We ran DFT (r2SCAN) on FrHoK$_2$O$_8$P$_2$ in P$\bar{3}$m1 (remark: 4f levels left out) and found that its distance to the convex hull is 0.0 meV per atom, its mass density is 4.88 g/cm^3 and its ΔH$_f$ (incl. SOC) is -2.811 eV/atom.

When Ba4YFe3O12 in P-1 is calculated with r²SCAN+U, the distance to the convex hull is 9 meV per atom and the mass density is 5.85 g/cm^3.

We ran DFT (r2SCAN) on langasite-type Ba$_3$Ga$_3$NbO$_{14}$Si$_2$ and found that its distance to the convex hull is 0.0 meV per atom, its atomisation energy per atom is 5.93 eV/atom and its mass density is 5.03 g/cm^3.

When K2CePuO4 in P2/m is calculated with r²SCAN+U, the distance to the convex hull is 0.0 meV per atom and the mass density is 6.16 g/cm^3.

We ran r²SCAN+rVV10 on Zn3In2Se6 in R3 and found that its distance to the convex hull is 19 meV per atom, its atomisation energy per atom is 3.17 eV/atom and its mass density is 5.39 g/cm^3.

When Ag$_2$Br$_8$Th in C2/m is calculated with r²SCAN+rVV10, the distance to the convex hull is 84 meV per atom, the atomisation energy per atom is 3.21 eV/atom, the mass density is 4.79 g/cm^3 and the ΔH$_f$ (incl. SOC) is -0.980 eV/atom.

We ran r²SCAN+rVV10 on Rb2AuF in Pnma and found that its distance to the convex hull is 77 meV per atom, its atomisation energy per atom is 3.10 eV/atom, its mass density is 5.26 g/cm^3 and its ΔH$_f$ (incl. SOC) is -1.477 eV/atom.

When Mo$_4$O$_{16}$Rb$_4$Th in C2/c is calculated with DFT (r2SCAN), the distance to the convex hull is 0.0 meV per atom, the atomisation energy per atom is 5.57 eV/atom, the mass density is 4.50 g/cm^3 and the ΔH$_f$ (incl. SOC) is -2.491 eV/atom. Experimentally, Mo4O16Rb4Th (triclinic) has a density of 4.53 g/cm³ (single crystal).

We ran r²SCAN+rVV10 on C$_{16}$H$_{10}$O$_6$ in P2$_1$/c and found that its distance to the convex hull is 217 meV per atom, its atomisation energy per atom is 5.47 eV/atom and its mass density is 1.62 g/cm^3.

When Br$_3$Sc$_2$ in C2/m is calculated with r²SCAN+rVV10, the distance to the convex hull is 0.0 meV per atom, the atomisation energy per atom is 4.20 eV/atom and the mass density is 3.94 g/cm^3.

We ran r²SCAN+rVV10 on ClS$_3$Tl in P$\bar{1}$ and found that its distance to the convex hull is 59 meV per atom, its atomisation energy per atom is 3.01 eV/atom, its mass density is 4.26 g/cm^3 and its ΔH$_f$ (incl. SOC) is -0.395 eV/atom.

We ran r²SCAN+rVV10 on C$_4$H$_5$N$_3$O$_4$S in P2$_1$/c and found that its distance to the convex hull is 189 meV per atom, its atomisation energy per atom is 4.71 eV/atom and its mass density is 1.90 g/cm^3.

When DyPrS$_6$Yb$_2$ in P2$_1$/m is calculated with r²SCAN+rVV10 (remark: Two compounds that might be among its lowest competing phases, Dy11Yb4S22 (structure by analogy, space group C2/m, with 37 atoms in its primitive cell) and Pr4Yb11S22 (structure by analogy, space group C2/m, with 37 atoms in its primitive cell), went uncalculated, so the energy above the hull may be too low), the distance to the convex hull is 27 meV per atom.

We ran r²SCAN+U+rVV10 on BrCl$_6$Cs$_2$Ni in I4/mmm and found that its distance to the convex hull is 89 meV per atom and its mass density is 3.51 g/cm^3.

We ran DFT (r2SCAN) on Rb2PbIn2O6 in C2/m and found that its distance to the convex hull is 0.0 meV per atom, its atomisation energy per atom is 3.97 eV/atom, its mass density is 6.24 g/cm^3 and its ΔH$_f$ (incl. SOC) is -1.573 eV/atom.

We ran DFT (r2SCAN) on CdAsO2F in P21/m and found that its distance to the convex hull is 57 meV per atom, its atomisation energy per atom is 3.71 eV/atom and its mass density is 5.40 g/cm^3.

We ran r²SCAN+rVV10 on C$_7$H$_{12}$O$_4$ in C2 and found that its distance to the convex hull is 162 meV per atom, its atomisation energy per atom is 4.51 eV/atom and its mass density is 1.41 g/cm^3.

We ran DFT (r2SCAN) on F$_4$LiTl in I4$_1$/a and found that its distance to the convex hull is 0.0 meV per atom, its atomisation energy per atom is 3.62 eV/atom, its mass density is 6.76 g/cm^3 and its ΔH$_f$ (incl. SOC) is -2.405 eV/atom.

When Na$_2$SrTe$_4$U in I$\bar{4}$m2 is calculated with r²SCAN+rVV10, the distance to the convex hull is 48 meV per atom, the atomisation energy per atom is 3.83 eV/atom, the mass density is 5.52 g/cm^3 and the ΔH$_f$ (incl. SOC) is -1.299 eV/atom.

When AgCu$_2$F$_9$Rb$_3$ in P$\bar{1}$ is calculated with r²SCAN+U, the distance to the convex hull is 21 meV per atom and the mass density is 4.99 g/cm^3.

When GeO$_4$Ti in I$\bar{4}$m2 is calculated with DFT (r2SCAN), the distance to the convex hull is 57 meV per atom, the atomisation energy per atom is 5.84 eV/atom and the mass density is 4.65 g/cm^3.

When Fr2TaOCl5 in I4mm is calculated with r²SCAN+rVV10, the distance to the convex hull is 0.0 meV per atom, the mass density is 5.03 g/cm^3 and the ΔH$_f$ (incl. SOC) is -2.213 eV/atom.

When O$_5$PVZn in C2/c is calculated with r²SCAN+U, the distance to the convex hull is 24 meV per atom and the mass density is 4.11 g/cm^3.

We ran r²SCAN+rVV10 on CdCl$_6$Cs$_2$Sn in Fm$\bar{3}$m and found that its distance to the convex hull is 12 meV per atom, its atomisation energy per atom is 3.20 eV/atom, its mass density is 3.80 g/cm^3 and its ΔH$_f$ (incl. SOC) is -1.778 eV/atom.